Q: What does r2SCAN meta-GGA give for PdBi [Cmc21]?
A: The bare plasma frequency ωpl is 4.94 eV, the rms Fermi velocity ⟨v_F²⟩^(1/2) is 7.11 ×10⁵ m/s, the product of resistivity and mean free path is 15.0 ×10⁻¹⁶ Ω m², the plasma frequency along the direction where it is lowest is 4.86 eV, the plasma frequency along the direction where it is highest is 5.03 eV and the ρ0λ along the best axis is 14.6 ×10⁻¹⁶ Ω m².